First-principles data

crystal, symmetry, theory, result
ThAu2, P6/mmm, r2SCAN, conventional cell volume 68.22 Å³; number of formula units Z 1; volume per atom 22.74 Å³
LiLuPdSn, "F-43m, cubic", r²SCAN+rVV10, conventional cell volume (16 atoms) 286.6 Å³
Pd2Ag3, "R-3m, rhombohedral", r2SCAN, conventional cell volume (hexagonal axes) 242.9 Å³; number of atoms in the cell 15; volume per atom 16.19 Å³
FeTi, "R-3m, rhombohedral", LDA, "conventional cell volume (hexagonal axes, 6 atoms) 72.13 Å³; volume per atom 12.02 Å³"
CaMgTl2Cl6, "R-3, rhombohedral", HSE06, conventional cell volume (hexagonal axes) 827.7 Å³; number of atoms in the cell 30; volume per atom 27.59 Å³
L12 yttrium trialuminide, "Pm-3m, cubic", LDA, conventional cell volume 72.82 Å³; number of atoms in the cell 4
LuCo5, P6/mmm, r2SCAN, conventional cell volume 80.58 Å³; number of atoms in the cell 6
Sn3Si, "P63mc, hexagonal", r2SCAN, conventional cell volume 248.1 Å³; number of atoms in the cell 8
MgIn2HfN4, "P2/m, monoclinic", PET-MAD-S 1.6 (machine-learned potential), conventional cell volume (8 atoms) 94.17 Å³; volume per atom 11.77 Å³
Ti4CN3, "P4/mmm, tetragonal", r2SCAN, conventional cell volume (8 atoms) 77.05 Å³; volume per atom 9.631 Å³
BaBe2V2O8, "P-3m1, trigonal", PBE+U, conventional cell volume 194.6 Å³; number of atoms in the cell 13
B2 AuCd, "Pm-3m, cubic", PET-OMat-S (machine-learned potential), conventional cell volume (Z = 1) 39.00 Å³